{"compound": "IrSbTe", "space_group": "P213", "method": "PET-OMAD-S (machine-learned potential)", "wavenumber of the lowest-lying optical phonon at the Brillouin zone centre (negative if imaginary) [1/cm]": 86.64, "average linear thermal expansion coefficient at 300 K [10⁻⁶/K]": 6.944, "Grüneisen γ(300 K)": 1.471, "Cp(300 K) [J/(mol K)]": 72.12, "entropy at 298.15 K [J/(mol K)]": 105.30}